Calculated properties

crystal & symmetry & theory & result \\
\hline
GeO$_{4}$Si & I$\bar{4}$ & MACE-MPA-0 (machine-learned potential) & unit cell volume 195.3 Å³; number of atoms in the cell 12; volume per atom 16.27 Å³ \\
In$_{3}$Pd$_{2}$PtZr$_{3}$ & P$\bar{6}$2m & r2SCAN+rVV10 & unit cell volume (9 atoms) 174.1 Å³ \\
AlGa$_{2}$P$_{3}$ & Cc & DFT-PBEsol & unit cell volume 485.7 Å³; number of formula units Z 4 \\
Ti3WN2 & Imma & HSE12+SOC & unit cell volume (24 atoms) 286.9 Å³ \\
GaGeOSc & R$\bar{3}$m & DFT-PBEsol & unit cell volume (hexagonal axes) 389.0 Å³; number of formula units Z 6 \\
GaO$_{6}$SbSr$_{2}$ & Fm$\bar{3}$m & DFT-r2SCAN & unit cell volume 488.4 Å³; number of atoms in the cell 40 \\
Bi2Te3 & Pnma & DFT (LDA) & unit cell volume 669.7 Å³; number of formula units Z 4 \\
BaIn$_{6}$Pb$_{2}$ & P4/mmm & DFT (LDA) & unit cell volume (Z = 1) 256.9 Å³; volume per atom 28.55 Å³ \\
LaO$_{3}$Y & P3m1 & MACE-MPA-0 (machine-learned potential) & unit cell volume 76.42 Å³; number of atoms in the cell 5 \\
CaAu2In & I4/mmm & MACE-MPA-0 (machine-learned potential) & unit cell volume 175.5 Å³; number of atoms in the cell 8 \\
Ba3SrAsSbBr2 & Pm & DFT-HSE06 & unit cell volume (8 atoms) 317.5 Å³; volume per atom 39.69 Å³ \\
Fe$_{2}$Mn$_{3}$Pt$_{3}$ & R$\bar{3}$m & DFT-r2SCAN & unit cell volume (hexagonal axes) 345.1 Å³; number of atoms in the cell 24 \\
FeTi$_{2}$ & I4/mmm & DFT-PBEsol & unit cell volume 81.95 Å³; number of atoms in the cell 6 \\
AlPd & R$\bar{3}$m & HISS & unit cell volume (hexagonal axes) 84.89 Å³; number of formula units Z 3 \\
Bi$_{3}$NbO$_{7}$ & P$\bar{1}$ & r2SCAN+rVV10 & unit cell volume (Z = 4) 688.6 Å³; volume per atom 15.65 Å³ \\
C$_{2}$Hf$_{2}$NZr & P3m1 & DFT-r2SCAN & unit cell volume (Z = 1) 74.35 Å³; volume per atom 12.39 Å³ \\